| Crystal | Space group | Theory | Remark | Magnetic moment per formula unit [μB] |
|---|---|---|---|---|
| RuFeBa2O6 | Fm-3m | OFR2 | other calculations of this phase find no net moment | 7.26 |
| NaN3 | P3121 | PBE0 | - | 0.00 |
| ScGdBaO4 | P4/nmm | r²SCAN | - | 0.00 |
| Ta3B | R-3c | r²SCAN | - | 0.00 |
| Mn2Pt5Zn | Pbam | r²SCAN | - | 8.9 |
| CsLi2Bi | Fm-3m | r²SCAN+rVV10 | - | 0.00 |
| BiSb2S3 | P-3m1 | r²SCAN+rVV10 | - | 0.00 |
| Mn4CaO7 | C2/c | r²SCAN | another spin order may be lower | 16.00 |
| Sn2Ti3B4 | P-6m2 | GGA-PBE | - | 0.00 |
| Sn2FeMn | P4/mmm | GGA-PBEsol | not the ground state | 3.77 |
| RuReB2 | P-6m2 | r²SCAN | - | 0.00 |
| In3Pt2 | P-3m1 | r²SCAN | - | 0.00 |
| NbCrCa2O6 | C2/m | HSE | another spin order may be lower | 3.0 |
| LaW2O7 | I4/mmm | r²SCAN | - | 0.00 |
| Ga12O17 | P63/mmc | r²SCAN | - | 0.00 |
| Cu2Ag4F9 | C2/c | r²SCAN+U | - | 3.0 |
| Cd3Fe4Ge | P4/mmm | TM | another spin order may be lower | 8.52 |
| Zn2EuP2 | P-3m1 | GGA-PBEsol | - | 6.99 |
| Hg3OCl | P-1 | r²SCAN+rVV10 | - | 0.00 |
| Fe3SeTe2 | P4mm | PBE+D3(BJ) | another spin order may be lower | 5.82 |
| triclinic NbRbO3 | - | r²SCAN | - | 0.00 |
| CdI2-type VCl2 | - | HSEsol | in its own antiferromagnetic order | 0.00 |
| dolerophanite (Cu2O5S) | - | RPBE | in its own antiferromagnetic order | 0.00 |
| Be7GeN6 | C222 | r²SCAN | - | 0.00 |